1. Br₂Zn [P4₂/nmc, no. 137]: HSE06+D3(BJ) cell volume V (6 atoms) 167.0 Å³
2. InIr₂Mg [Fm3̄m, no. 225]: PET-OMAD-S (machine-learned potential) cell volume V 249.9 Å³, number of atoms in the cell 16
3. MgPb₂S₃SeSn [Pm, no. 6]: r²SCAN cell volume V (Z = 1) 197.8 Å³, volume per atom 24.73 Å³
4. OSn [Pmn2₁, no. 31]: r²SCAN+D3(BJ) cell volume V 76.75 Å³, number of formula units Z 2